- trigonal KAu3SnSi2Te6 (No. 149): r2SCAN+rVV10 magnetic moment 0.00 μB/atom
- CaFe2AmO6 (P21): r2SCAN+U magnetic moment 0.00 μB/atom
- CrMnAu2 (I-4m2): r2SCAN meta-GGA magnetic moment 0.03 μB/atom
- Cu4TeS3 (P3m1): r2SCAN meta-GGA magnetic moment 0.00 μB/atom
- rhombohedral Eu3ThAl8 (No. 160): r2SCAN meta-GGA magnetic moment 0.62 μB/atom
- triclinic iron orthovanadate (No. 2): r2SCAN+U+rVV10 magnetic moment 0.00 μB/atom
- triclinic BaPdF5 (No. 2): r2SCAN meta-GGA magnetic moment 0.00 μB/atom
- orthorhombic CaCoC2 (No. 38): r2SCAN meta-GGA magnetic moment 0.00 μB/atom
- Ca4Mn3SbO12 (P-1): r2SCAN+U magnetic moment 0.50 μB/atom
- Gd3AsO7 (C2221), on the lattice of Gd3NbO7: HSE06 hybrid DFT magnetic moment 1.91 μB/atom
- rhombohedral lithium beryllium phosphate (No. 146): r2SCAN meta-GGA magnetic moment 0.00 μB/atom
- rhombohedral Ta4MoSe10 (No. 160): r2SCAN+rVV10 magnetic moment 0.19 μB/atom
- HfTiNb2O6N2 (P-1): r2SCAN meta-GGA magnetic moment 0.00 μB/atom
- hexagonal Cr4SnGeC2 (No. 187): r2SCAN meta-GGA magnetic moment 0.00 μB/atom
- triclinic Sr12Mn6O23 (No. 2): r2SCAN+U magnetic moment 0.15 μB/atom
- antiperovskite tetracobalt nitride: r2SCAN meta-GGA magnetic moment 1.36 μB/atom
- orthorhombic FeGaGe (010) surface (No. 70), 6.4 Å thick: HSE06 hybrid DFT magnetic moment 0.86 μB/atom
- LiFePtO4 (Imma): r2SCAN+U magnetic moment 0.00 μB/atom
- hexagonal PuIr3B2 (No. 191): r2SCAN meta-GGA magnetic moment 0.00 μB/atom
- rhombohedral Li2TlCrBr6 (No. 146): r2SCAN+U+rVV10 magnetic moment 0.30 μB/atom
- rhombohedral Zr2FeCo3 (No. 166): r2SCAN meta-GGA magnetic moment 0.87 μB/atom
- cubic Sr2FeMoSe6 (No. 225): DFT-LDA magnetic moment 0.40 μB/atom
- orthorhombic CsSmMnSe3 (No. 63): r2SCAN+rVV10 (remark: 4f moments left out) magnetic moment 0.00 μB/atom
- orthorhombic calcium orthosilicate (No. 55): HSE06 hybrid DFT magnetic moment 0.00 μB/atom
- hexagonal Cu6CoNi (No. 187): DFT (PBEsol) magnetic moment 0.21 μB/atom
- triclinic LiMg2CoFeS5 (No. 1): r2SCAN meta-GGA magnetic moment 0.20 μB/atom
- CrMnF6 (R-3), on the lattice of CrNiF6: r2SCAN+rVV10 magnetic moment 0.12 μB/atom
- cubic ZnPd3P16F48 (No. 216): r2SCAN+rVV10 (remark: the magnetic order is undecided) magnetic moment 0.03 μB/atom
- YSc7 (Fm-3m): r2SCAN meta-GGA magnetic moment 0.00 μB/atom
- orthorhombic AgRh3NiPt4 (No. 42): DFT (PBEsol) magnetic moment 0.28 μB/atom
- orthorhombic DyCoB4 (No. 55): r2SCAN meta-GGA (remark: 4f moments left out) magnetic moment 0.00 μB/atom
- tetragonal Cr2Co9Ni (No. 123): r2SCAN meta-GGA magnetic moment 0.69 μB/atom